We ran r²SCAN+rVV10 on SiO2(001) (P41212) on a MoO2(001) (P42/mnm) substrate (remark: an idealized interface; this method failed its lab check) and found that its inverse areal capacitance of the interface with ions free to relax is -0.9 m²/F and its ΔEOT (relaxed ions) is -0.3 Å.

When SiO2(100) (I-42d) on a TiAl(101) (P4/mmm) substrate is calculated with r²SCAN+rVV10 (remark: an idealized interface; this method failed its lab check), the inverse areal capacitance of the interface with ions free to relax is -2.4 m²/F and the ΔEOT (relaxed ions) is -0.8 Å.